Calculated properties

ScTa5 [Cm] (at p = 1 GPa) was studied in DFT (PBEsol), where its volume equals 18.3 Å³ per atom.
ordered GaP0.875Sb0.125 [I-42m] (biaxially strained by +1.6% in the (001) plane) was studied in DFT (PBEsol), where its volume equals 21.4 Å³ per atom.
LaNi2Ga2 [I4/mmm] was studied in DFT (r2SCAN), where its volume equals 17.3 Å³ per atom.
Mg4V2O9 [P-3c1] was studied in DFT (r2SCAN), where its volume equals 9.9 Å³ per atom.